DFT results

## ordered In0.8Ga0.2N in #87, +0.8% strain applied along the [100] axis
HSE06 results
c-axis length: 4.574 angstrom
density ρ: 8.322 g/cm3
mean nearest-neighbor separation: 2.216 angstrom
d_min(N–first shell): 2.157 angstrom
maximum first-shell bond length around nitrogen: 2.427 angstrom
average strain perpendicular to the loading direction: -0.237 %

## ordered Cd0.4Hg0.4Zn0.2S in #119, -1.5% (001) biaxial strain, out-of-plane dimension fixed
PET-OMat-S (machine-learned potential) results
frequency of the lowest Γ-point optical mode (negative values denote imaginary frequencies): 26.51 cm⁻¹

## Ir2VIn in #123
r2SCAN results
plasma frequency ω_p: 4.43 eV
square root of the mean-square Fermi velocity: 5.19 ×10⁵ m/s
figure of merit ρ_0λ: 14.1 ×10⁻¹⁶ Ω m²
smallest principal plasma frequency: 4.03 eV
maximum Drude plasma frequency: 5.13 eV
resistivity scaling figure of merit ρλ for the best axis: 10.9 ×10⁻¹⁶ Ω m²

## Li4Sr2AsPH2 in #38
vdW-DF-cx results
conduction-band effective mass: 0.77 mₑ

## β-silver gallate
r²SCAN+rVV10 results
modulus of rigidity: 15 GPa
Young's modulus of elasticity: 42 GPa

## monoclinic HfO2 in P21/c, Ti on Hf's site next to a vacancy of Hf
r2SCAN results
remark: the host may rearrange around Ti_Hf–v_Hf(-1); the host may rearrange around Ti_Hf–v_Hf(-2); Ti_Hf–v_Hf can rearrange into a lower defect
trap level E_t − E_v (-1/-2): 1.17 eV

## Zr4BN2 in #63
r2SCAN results
formation enthalpy: -1.3 eV per atom

## Pt3Cu2In3 in Cmcm, start: r²SCAN
G₀W₀@r²SCAN results
hot-electron lifetime at 2 eV (G0W0): 12.1 fs
inelastic mean free path (IMFP) of 2 eV electrons from G₀W₀: 9.7 nm
inelastic lifetime τ of 2 eV holes in the G0W0 approximation: 17.8 fs
G0W0 hole inelastic mean free path at 2 eV: 2.6 nm
inelastic mean free path (IMFP) of 5 eV electrons from G₀W₀: 2.7 nm

## Ba3Nb2O2(PO4)4 in #2
r2SCAN results
bulk modulus: 54 GPa

## BaAg5(11-21) [P6/mmm]/aluminum nitride (11-20) [P63mc] interface
r²SCAN+rVV10 with HSE06 band edges results
remark: this method failed a lab check: a barrier's change between two metals on one substrate
E_c − E_F at the interface: 2.63 eV
E_F − E_v at the interface: 3.01 eV

## LuBi2O4I in #123
r2SCAN results
bulk modulus: 75 GPa

## MoCr in #74
r2SCAN results
magnetic moment per atom: 0.0 μ_B/atom

## MgAg(110) [Pm-3m]/magnesium bromide (0001) [P-3m1] interface
r²SCAN+rVV10 results
remark: this method failed a lab check: work of separation
separation work: 0.205 J m-2

## RbTl2IF2 in #11
r²SCAN+rVV10 results
electron effective mass along [010]: 0.59 mₑ
conduction-band effective mass at 17° from [101]: 0.89 mₑ
conduction-band effective mass at 18° from [10−1]: 1.1 mₑ

## Sr3Mg2In4 in #12
r2SCAN results
Mg-site V_zz: 1.10 ×10²¹ V/m²
electric field gradient asymmetry η at the magnesium nucleus: 0.54
magnitude of the Mg quadrupole coupling constant: 5.29 MHz
maximum magnesium nuclear quadrupole resonance (NQR) frequency: 1.51 MHz

## Li2SnS3 in #15
r2SCAN results
E(VB) − E(VB−1): 0.01 eV